Calculated properties

Compound, Symmetry, System, Theory, Remark, Result
Ba4NaS4Si, "C2, monoclinic", -, DFT-r2SCAN, -, density 3.82 g/cm³; cohesive energy 4.49 eV/atom
SrCaBi4O8, Cm, -1.2% biaxial strain in the (100) plane, r²SCAN+D3(BJ), without LO-TO splitting, highest zone-center phonon frequency 680 cm-1